Calculated properties

CaTiF6 in Fm-3m by r²SCAN => volume of the conventional unit cell (Z = 4) 559.7 Å³, volume per atom 17.49 Å³
Cu2As in P4/nmm by r²SCAN => cell volume V (Z = 2) 83.88 Å³
CdZnSe2 in P-4m2 by LDA => conventional cell volume 98.95 Å³, number of formula units Z 1
YGa3N4 in Cmc21 by r²SCAN => cell volume V (32 atoms) 397.4 Å³
Hg2SbBr in P3m1 by PBEsol+D3(BJ) => unit cell volume 115.5 Å³, number of formula units Z 1
PtCoSi in Pm by RPBE (remark: doubtful) => conventional cell volume 120.7 Å³, number of atoms in the cell 9
LaSi2NbO8 in I-4m2 by LDA => conventional cell volume 277.1 Å³, number of atoms in the cell 24
TiTaO4 in Cmm2 by r²SCAN => conventional cell volume 406.1 Å³, number of atoms in the cell 36
Pb2ZrTiO6 in P4mm by LAK => unit cell volume 141.9 Å³, number of atoms in the cell 10, volume per atom 14.19 Å³
TaRu3 in P63/mmc by r2SCAN+SOC => unit cell volume (8 atoms) 116.2 Å³, volume per atom 14.53 Å³
HfZrTiS6 in P3m1 by vdW-DF3-opt2 => cell volume V (9 atoms) 188.9 Å³
La3DyO6 in R-3 by r²SCAN => unit cell volume (hexagonal axes) 1050 Å³, number of formula units Z 6
Si3Ge in P-4m2 by MACE-MPA-0 (machine-learned potential) => volume of the unit cell 84.27 Å³, number of atoms in the cell 4, volume per atom 21.07 Å³
Li2AgP in Cmcm by PBE => unit-cell volume 269.7 Å³, number of atoms in the cell 16
TaNb4C5 in C2/m by PBEsol => unit cell volume (20 atoms) 219.9 Å³, volume per atom 11.00 Å³
Rb4Se3S in P3m1 by MS2 => unit cell volume 302.4 Å³, number of formula units Z 1
TaMo3 in P4/mmm by TM => cell volume V (4 atoms) 64.38 Å³
ZnCd5B2P2O14 in P1 by r²SCAN => volume of the conventional unit cell 309.8 Å³, number of atoms in the cell 24
KReCl5 in C2/c by r²SCAN => unit cell volume (28 atoms) 813.4 Å³
LuYO2F2 in R3m by PBEsol => unit cell volume (hexagonal axes, 18 atoms) 226.5 Å³
C6H16Cl4N2Pb in P21/c by r2SCAN+rVV10 => volume of the unit cell 678.6 Å³, number of formula units Z 2, volume per atom 11.70 Å³
witherite (BaCO3) in Pnma by r²SCAN => volume of the conventional unit cell (20 atoms) 305.4 Å³, volume per atom 15.27 Å³
MnNi5Ge in P4/mmm by r²SCAN => unit cell volume (7 atoms) 84.07 Å³, volume per atom 12.01 Å³
Sr3SnOS4 in P63/mmc by r²SCAN => volume of the unit cell 444.2 Å³, number of atoms in the cell 18
Sc3Ga2N5 in R-3m by LDA => unit cell volume (hexagonal axes) 304.9 Å³, number of formula units Z 3
Co2PBr in P3m1 by rev-vdW-DF2 => unit cell volume 72.28 Å³, number of atoms in the cell 4
LaGe2TaO8 in I-4m2 by MACE-MPA-0+D3(BJ) (machine-learned potential) => conventional cell volume (24 atoms) 307.0 Å³
SiO2 in Cc by r²SCAN => cell volume 360.0 Å³, number of formula units Z 8, volume per atom 15.00 Å³
YMnS3 in P63/mmc by PBE => volume of the unit cell 221.7 Å³, number of atoms in the cell 10
SnGe2Te3 in P1 by PET-OMat-S (machine-learned potential) => volume of the conventional unit cell (6 atoms) 181.4 Å³
Lu2Zn2O5 in Pnnm by r²SCAN => cell volume V (Z = 2) 226.8 Å³
BaAl2H2 in P-3m1 by PET-OMAD-S (machine-learned potential) => volume of the unit cell (5 atoms) 88.39 Å³